Computed values

Co2MnS4 in Imma by r2SCAN meta-GGA => plasma frequency 1.80 eV, root-mean-square Fermi velocity 2.68 ×10⁵ m/s, ρλ 43.6 ×10⁻¹⁶ Ω m², min. plasma freq. 1.73 eV, largest principal plasma frequency 1.84 eV, ρ0λ along the best axis 41.8 ×10⁻¹⁶ Ω m²
Ru3Cu2O8 in C2/m, (100)-oriented surface, top layer Cu, then 3 O by r2SCAN meta-GGA => local moment on the copper atoms nearest the surface 0.05 μB
PbK2Cl2F2 in I4/mmm by r2SCAN+rVV10 => CBM effective mass 0.79 m₀
Mg8NiPt2 in C2/m by r2SCAN meta-GGA => Fermi-level DOS projected onto Ni 3d orbitals (per eV per Ni atom) 0.47, Fermi-level DOS projected onto Pt 5d orbitals (per eV per Pt atom) 0.13
Na2MnAsO7C in P21/m by r2SCAN+U => E_above_hull 0.0 meV atom⁻¹, mass density 3.13 g/cc
Pd4NiCoFe2P4 in I-42m by HSE06 hybrid DFT => polycrystalline longitudinal elastic wave velocity vl 5.937 km s⁻¹, transverse elastic wave velocity in the polycrystal 2.996 km s⁻¹, θD from elastic constants 433.4 K
polar orthorhombic ZrO2, oxygen-site nitrogen (N_O), Wyckoff position 4a (0.13, 0.43, 0.36) by r2SCAN with HSE06 band edges (remark: further charges may be stable) => (3+/2+) charge transition level above the VBM 1.52 eV, (3+/2+) charge transition level below the CBM 3.98 eV, (2+/0) charge transition level above the VBM 1.73 eV, (2+/0) charge transition level below the CBM 3.77 eV, (0/-) charge transition level above the VBM 2.21 eV, (0/-) charge transition level below the CBM 3.29 eV
RhRu2V in P4/mmm by r2SCAN meta-GGA => mean Bader charge on vanadium atoms 1.23 e, mean Bader charge on ruthenium atoms -0.32 e, mean Bader charge on rhodium atoms -0.59 e
AgTbSe2 in I41md by r2SCAN meta-GGA => CBM effective mass 0.23 m₀
CuAu-ordered AlGaN2 in P-4m2, temperature: 300 by Boltzmann equation in r2SCAN => κl,avg at room temperature (r²SCAN) 145.1 W m-1 K-1, smallest eigenvalue of the κL tensor at room temperature (r2SCAN-BTE) 118.58 W m-1 K-1, anisotropy factor κ_lat(max)/κ_lat(min) at room temperature from the BTE with the r2SCAN meta-GGA 1.34, r2SCAN BTE mode-averaged phonon linewidth normalized by frequency at room temperature 0.33 %, ratio of coherence conductivity κc to total lattice thermal conductivity κL at room temperature (BTE with the r2SCAN functional) 0.04 %
Mg2Sc2Ni in I4/mmm, +1% biaxial strain in the (001) plane by r2SCAN meta-GGA => density of states N(E) averaged over approximately EF ± 0.2 eV 0.495 states/eV per atom, E_strained − E_unstrained 1.103 meV atom⁻¹, half-trace of the in-plane stress tensor (compression negative) 0.992 GPa
FeMgCuLaO6 in Pc by r2SCAN+U => Néel temperature 49 K, magnetic transition temperature from mean-field theory (MFT) 77 K, Curie–Weiss temperature -0.71 K, total magnon bandwidth W_mag 15 meV, fastest spin-wave speed 4.2 km s⁻¹, minimum spin-wave velocity 1.7 km s⁻¹